lutetium oxyselenide [P6_3/mmc] by HSE06 → theoretical band gap 2.98 eV
La2Ni4Ge3P [P-4m2] by r²SCAN → Ni–Ge nearest-neighbor distance 2.34 Å, Ni–P nearest-neighbor distance 2.34 Å, La–Ge nearest-neighbor distance 3.15 Å
ScCrPt6 [P4/mmm] by r²SCAN → modulus of rigidity 95.5 GPa, tensile modulus 251 GPa, Poisson's ratio 0.31, calculated density 17.2 g/cm3, bulk modulus 225 GPa, elastic anisotropy (universal index) 0.26
Sr4IrO6 [R-3c], substitutional selenium impurity at the oxygen site, 1 in every 24 substituted by r²SCAN → lattice constant a 9.884 Å, c lattice constant 12.03 Å, avg. dopant–NN distance 2.464 Å, ΔV/V (per-atom volumes) 3.766 %
platinum monoboride [P-1] by r²SCAN → stiffness coefficient c24 14.7 GPa, stiffness coefficient c25 -34.8 GPa, stiffness coefficient c26 83.5 GPa, stiffness coefficient c34 30.8 GPa, stiffness coefficient c35 -40.3 GPa, stiffness coefficient c36 86.0 GPa
Cu2CdGeSe2S2 [C2], substitutional fluorine impurity at the selenium site by r2SCAN with HSE06 band edges → (1-/1+) charge transition level above the VBM 0.92 eV, (1-/1+) charge transition level below the CBM 0.28 eV
Zr6Zn5Ga [Immm] by r²SCAN → reflectance at 450 nm 53 %, reflectance at 550 nm 57 %, reflectance at 633 nm 57 %, reflectance at 650 nm 56 %
Rb2CaMgSb2 [P-4m2] by PBEsol → lowest Γ-point phonon frequency excluding acoustic modes (imaginary reported as negative) 58.00 cm⁻¹
CuGa3P2Se2 [P-4m2] by r²SCAN → Se c-axis RMS displacement at 298 K 0.087 Å, u_rms of Se perpendicular to c at 298 K 0.092 Å
TbCrTeO6 [P-31c], (0001)-oriented surface by r2SCAN+U → surface energy σ 1.52 J/m^2
CuGaZrS3 [Cmcm] by r²SCAN → calculated density 4.46 g/cm3
Cd4TeSe2S [Pm] by r²SCAN → harmonic mean of the directional hole effective masses 0.286 m_0, ΔE_mix vs. P3m1 Cd2SeS and P3m1 Cd2TeSe 2.994 meV/atom